chalcopyrite BeSnP2, temperature: 300, carriers: electrons, doping: 19 by AMSET in r2SCAN with spin-orbit coupling -> electron mobility at 300 K (AMSET) 398 cm²/Vs, n-type Seebeck coefficient S (10¹⁹ cm⁻³, 300 K, AMSET) -273 uV/K, n-type PF_max at 300 K calculated with AMSET 29.9 μW/(cm K²)
B-niobium(V) oxide by DFT (r2SCAN) -> highest polar LO phonon frequency 973 cm-1
rubidium thallium arsenide (Rb3TlAs2) (Ibam) by r2SCAN+rVV10 -> E_above_hull 23 meV per atom, crystal binding energy relative to isolated atoms 2.28 eV/atom, density 4.59 g cm⁻³, ΔHf (incl. SOC) -0.451 eV/atom
MgFeCo intermetallic (Imma) by r2SCAN, with independent particles -> film k at 365 nm 2.63, real part of the film's complex refractive index at 365 nm 1.54
Cu2AuZn3 (P4/mmm) by PET-OMAD-S (machine-learned potential) (remark: doubtful: it relaxed to a cell whose proportions differ from the given one's by over 8%) -> lowest zone-center optical phonon frequency (negative if imaginary) 76.02 cm-1
cobalt germanide (Co7Ge) (Pmm2) by DFT (r2SCAN) -> magnetization 1.58 T, spin polarization at the Fermi level -55 %
TiNi3Pt4 intermetallic (I4/mmm) by DFT (r2SCAN) -> calculated electronic band gap Eg with SOC included 0.00 eV
Zn4TaPN6 (Cm), lattice parameters set to Zn4AsPN6 values by hybrid DFT (HSE06) -> lowest zone-center optical phonon frequency (negative if imaginary) 113.8 cm-1
copper mercury oxide (Cu2Hg2O5) (P1) by r2SCAN+rVV10 -> density 9.24 g cm⁻³, formation energy with respect to competing phases 36 meV per atom
LiNbO3-type ZnSnO3 (R3c) by AFQMC on cohesion (against r2SCAN) -> AFQMC correction to E_coh 0.03 eV/atom
cesium actinium fluoride (CsAcF4) (P4/mmm) by DFT (r2SCAN) -> electron mass m* in the basal (ab) plane 0.51 m_e, me*[001] 0.66 m_e
Sc6Ru3Au2 intermetallic (Immm) by DFT (PBEsol) -> E_form -0.58 eV/atom